DFT results

[DFT-PBE] Li2MoF6 (space group P42/mnm): unit cell volume = 210.9 Å³, number of formula units Z = 2
[DFT-r2SCAN] Ba4TeS3 (space group Pm-3m, no. 221): unit cell volume = 289.0 Å³, number of formula units Z = 1
[DFT-PBEsol] vacancy-ordered double perovskite caesium hafnium chloride: unit cell volume (36 atoms) = 1094 Å³
[DFT-r2SCAN] Ti19N20 (space group P4/mmm, no. 123): unit cell volume (Z = 2) = 774.5 Å³
[PET-OMat-S (machine-learned potential)] ZnCa (space group R-3m, no. 166): unit cell volume (hexagonal axes) = 358.7 Å³, number of atoms in the cell = 12
[r2SCAN+U+rVV10] CrRhO4H2 (space group Pmc2_1, no. 26): unit cell volume (16 atoms) = 144.6 Å³, volume per atom = 9.040 Å³
[r2SCAN+rVV10] Mg2KRb2Cl7 (space group I4/mmm, no. 139): unit cell volume = 632.9 Å³, number of atoms in the cell = 24
[DFT-r2SCAN] ScFePd6 (space group P4/mmm): unit cell volume = 120.3 Å³, number of formula units Z = 1, volume per atom = 15.04 Å³
[r2SCAN+U] Mn2MoO4 (space group C2/c): unit cell volume (Z = 4) = 341.9 Å³, volume per atom = 12.21 Å³
[DFT-r2SCAN] 2H-copper(I) aluminate (space group P6_3/mmc, no. 194): unit cell volume (Z = 2) = 79.17 Å³
[DFT-r2SCAN] MgSiH6 (space group R-3): unit cell volume (hexagonal axes) = 204.7 Å³, number of atoms in the cell = 24
[DFT-r2SCAN] ZnAu8Cu2 (space group C2/m, no. 12): unit cell volume (22 atoms) = 356.6 Å³
[DFT-PBEsol] In2MgGeN4 (space group I-42m, no. 121): unit cell volume (Z = 2) = 217.1 Å³
[rev-vdW-DF2] ZrTeSe (space group P3m1): unit cell volume (3 atoms) = 82.89 Å³
[DFT-r2SCAN] ErHPo (space group P-6m2, no. 187): unit cell volume (Z = 1) = 60.33 Å³
[DFT-PBE] ZrCr6Ga2Al4 (space group Immm): unit cell volume (Z = 2) = 374.9 Å³